Calculated properties

- ordered Ba$_{0.25}$Sr$_{0.75}$MoO$_{3}$ in P4/nmm, No. 129: r²SCAN+U formation enthalpy -2.6 eV/atom
- Ra$_{2}$CuCl$_{6}$ in P2$_{1}$/c, No. 14: r²SCAN+rVV10 formation enthalpy -2.2 eV/atom
- Cr2Rh3Ir3 in P-6m2: r2SCAN meta-GGA formation enthalpy -0.2 eV/atom
- Li$_{5}$Ag(PO$_{4}$)$_{2}$ in Pm, No. 6: r2SCAN meta-GGA formation enthalpy -2.3 eV/atom
- Al2TaC2 in C2/c: PET-OMat-S (machine-learned potential) formation enthalpy 0.1 eV/atom
- K2VO3 in Cmce: r2SCAN meta-GGA formation enthalpy -2.3 eV/atom
- IrSiTe in P2$_{1}$/c, No. 14: DFT (PBEsol) formation enthalpy -0.5 eV/atom
- Eu3Co2In15 in P4/mbm: r2SCAN meta-GGA formation enthalpy -0.3 eV/atom